Within r2SCAN meta-GGA, Cu2ZnBSe3Br(230) surface (Pmn2_1, No. 31) (remark: perhaps lowered by a distortion) is found to have a surface energy per unit area of 0.3 J/m^2. ScHfZr2P4 (P2/m, No. 10) was studied in r2SCAN meta-GGA, where its mean interband ε″ (800–2500 nm) equals 12. CaCu2F8 (I422, No. 97) was studied in r2SCAN+SOC (remark: The undoped crystal's own electrons and holes change the coefficient by 10 μV/K or more up to 10¹⁸ per cm³ at 900 K, and the second set's often at heavier doping and lower temperature too. Those values hang on the gap, and on giving electrons and holes the same relaxation time. r2SCAN usually makes a gap too narrow. HSE06 gives these bands a gap of 3.84 eV; The holes are so heavy that they may hop rather than move in bands, which the calculation assumes), where its intrinsic σ/τ along the a axis at 900 K equals 0.00024 ×10¹⁸ per Ω m s and its conductivity-to-relaxation-time ratio (undoped, c direction, 900 K) equals 0.00034 ×10¹⁸ per Ω m s. Within r2SCAN+U, MnIn2F6 (P-1) is found to have an E(VB) − E(VB−1) in the spin channel of the valence-band maximum of 0.21 eV. R-3m NaScO2(0001) on top of P6_3mc GaN(0001)A was studied in r2SCAN+rVV10 with HSE06 band edges, where its valence-band offset (NaScO2 minus GaN) equals -1.99 eV and its conduction-band offset (NaScO2 minus GaN) equals 0.598 eV. Hole transport in Sr2MgBiP (Cmc2_1, No. 36) was studied in r2SCAN+SOC (remark: The undoped crystal's own electrons and holes change the coefficient by 10 μV/K or more up to 10¹⁸ per cm³ at 900 K, and the second set's often at heavier doping and lower temperature too. Those values hang on the gap, and on giving electrons and holes the same relaxation time. r2SCAN usually makes a gap too narrow. HSE06 gives these bands a gap of 0.95 eV), where its peak thermoelectric power factor per relaxation time at 300 K for a thermopower magnitude of 100 μV/K or more equals 2.3 ×10¹⁰ W/(m K² s) and its peak thermoelectric power factor per relaxation time at 600 K for a thermopower magnitude of 100 μV/K or more equals 10 ×10¹⁰ W/(m K² s). Within r2SCAN meta-GGA, Ta2Nb2Ru (I4/mmm, No. 139) is found to have a N(E_F) with SOC of 0.57 per eV per atom and a SOC-corrected cohesive energy of 7.03 eV per atom. Al3CrS6 (R3, No. 146) was studied in r2SCAN meta-GGA, where its c_V(298 K) equals 0.661 J/(g K).